Simulation summary

Calculations on bulk Pt8Al21 with r2SCAN yield a ΔV/V on formation from the elements of -1.70 %, an enthalpy of formation of -2265 kJ/mol, an energy above the convex hull of competing phases of -28.4 kJ/mol, a Young's modulus E of 184 GPa, a modulus of hydrostatic compression of 146 GPa and an isotropic shear modulus G of 71 GPa.
Calculations on NaSnSb [P63mc] with r²SCAN+rVV10 yield an energy above hull (E_hull) of 0.0 meV per atom, an atomisation energy per atom of 2.77 eV atom⁻¹, a Fermi-level density of states of 0.03 per eV per atom, a bare linear specific-heat coefficient γb of 0.18 mJ/(mol K²), a ρ of 4.68 g cm⁻³ and a spin-orbit-corrected formation energy per atom of -0.308 eV atom⁻¹.
As measured, Mn1 Te2 (Pa-3) has a density of 6.15 g/cm³ (from lattice constant) and a formation enthalpy of -0.434 eV/atom (298 K). With r²SCAN+rVV10, we obtain for Mn1 Te2 [P-3m1] an energy above hull (E_hull) of 0.0 meV per atom, an atomisation energy per atom of 3.23 eV atom⁻¹, a Fermi-level density of states of 0.41 per eV per atom, a bare linear specific-heat coefficient γb of 2.91 mJ/(mol K²), a ρ of 6.52 g cm⁻³ and a spin-orbit-corrected formation energy per atom of -0.414 eV atom⁻¹.
Calculations on Fe5 Mn2 Pt1 [Imm2] with PBEsol+DMFT (remark: not the ground state) yield an electronic specific heat coefficient Cel/T of 41.264 mJ/(mol K²).
Calculations on Al1 Cr3 Te8 V1 [R3m] with r²SCAN+rVV10 yield an energy above hull (E_hull) of 30 meV per atom, an atomisation energy per atom of 3.53 eV atom⁻¹, a Fermi-level density of states of 0.18 per eV per atom, a bare linear specific-heat coefficient γb of 5.5 mJ/(mol K²), a ρ of 5.96 g cm⁻³ and a spin-orbit-corrected formation energy per atom of -0.457 eV atom⁻¹.
Calculations on BaCaMg10 [Pmmm] with r2SCAN yield an energy above hull (E_hull) of 44 meV per atom, an atomisation energy per atom of 1.81 eV atom⁻¹, a Fermi-level density of states of 0.58 per eV per atom, a bare linear specific-heat coefficient γb of 16.3 mJ/(mol K²) and a ρ of 2.08 g cm⁻³.
Calculations on Ag3 Pd6 Te1 [P21/m] with r²SCAN, harmonic, at constant volume yield a harmonic heat capacity at 298 K by r2SCAN of 242 J/(mol K).
With r2SCAN, we obtain for La2AgP2O [C2/m] a heat capacity at constant volume (50 K) of 43.2 J/(mol K), a heat capacity at constant volume (100 K) of 87.0 J/(mol K), a heat capacity at constant volume (200 K) of 124.8 J/(mol K), a heat capacity at constant volume (298 K) of 136.8 J/(mol K), a heat capacity at constant volume (600 K) of 146.4 J/(mol K) and a heat capacity at constant volume (1000 K) of 148.2 J/(mol K).